First-principles data

Within r2SCAN+U, Sr3Mn2MoO9 [P-3m1, No. 164] is found to have a volume of 12.2 Å³/atom.
TiNb2Rh3 [Cmmm, No. 65] was studied in r2SCAN, where its volume equals 15.4 Å³/atom.